Simulation summary

1. Al5GaZn6 (Cmmm): DFT-r2SCAN distance between the nearest zinc and aluminum atoms 2.77 Å, distance between the nearest gallium and aluminum atoms 2.79 Å
2. Ni5Pt2 (C2/m): DFT-r2SCAN shortest Ni–Ni bond length 2.44 Å, distance between the nearest nickel and platinum atoms 2.53 Å
3. AuNi4Tm (F-43m): DFT-r2SCAN shortest Ni–Ni bond length 2.41 Å, distance between the nearest nickel and gold atoms 2.85 Å, distance between the nearest thulium and nickel atoms 2.85 Å
4. LaSe3 (Cmcm): r2SCAN+rVV10 shortest Se–Se bond length 2.84 Å, distance between the nearest lanthanum and selenium atoms 2.98 Å
5. CuGa3Ni12 (P4/mmm): DFT-r2SCAN distance between the nearest nickel and copper atoms 2.47 Å, shortest Ni–Ni bond length 2.47 Å, distance between the nearest nickel and gallium atoms 2.50 Å
6. Fe3Ir (R-3m): DFT-r2SCAN shortest Fe–Fe bond length 2.53 Å, distance between the nearest iron and iridium atoms 2.53 Å
7. BaCINO (Pnma): DFT-r2SCAN distance between the nearest carbon and nitrogen atoms 1.19 Å, distance between the nearest carbon and oxygen atoms 1.21 Å, distance between the nearest barium and nitrogen atoms 2.80 Å, distance between the nearest carbon and iodine atoms 3.59 Å
8. InTe (indium monotelluride) (R-3m): r2SCAN+rVV10 shortest In–In bond length 2.78 Å, distance between the nearest indium and tellurium atoms 2.85 Å